First-principles data

formula; space group; method; permittivity at 633 nm (ε1); permittivity at 633 nm (ε2)
La8CuZn2; C2/m; r2SCAN; -14; 24
Zr3AsP2; P63/mmc; r2SCAN; -5.3; 12
Nb4MoIr5; P4/mmm; r2SCAN; 12; 27
Ba5Al5Ge; P-6m2; r2SCAN; 2.6; 20
Na2MgRhO4; P2/m; r2SCAN; 4.3; 2.0
Hf2NiGe; P21/m; r2SCAN; -1.2; 15
NbCr; Pm-3m; r2SCAN; 14; 31
LiTi3N4; Cmmm; r2SCAN; 9.7; 6.3
InTi3Se6; P-3m1; r2SCAN+rVV10; 1.5; 12
ordered MgIn0.2Ga0.8; P4/mmm; r2SCAN; -22; 3.2
La2Pt3CuSi4; P-4m2; r2SCAN; 1.4; 12
BaLa3Ru; C2/m; r2SCAN; -2.4; 17
NbSn2; Fddd; r2SCAN; 6.8; 21
Sr3Pd2Zn3; Cmcm; r2SCAN; -6.9; 13
Pd5Si; Cmcm; r2SCAN; -9.2; 19
TiRhPt2; P4/mmm; r2SCAN; 13; 46
TiNb2Ir5; Pbam; r2SCAN; 11; 32
Sc2MgIr5B2; P4/mbm; r2SCAN; 11; 24
ZrMnRh2; Fm-3m; r2SCAN; -1.5; 19
Zn3Ga7; C2/m; r2SCAN; -59; 19
LaIr2As2; P4/nmm; r2SCAN; 5.7; 18
EuNi2Cu3; P6/mmm; r2SCAN; -6.9; 16
BaAgBi; P63/mmc; r2SCAN+rVV10; 17; 21
LaMg2In2; I4/mmm; r2SCAN; -2.5; 20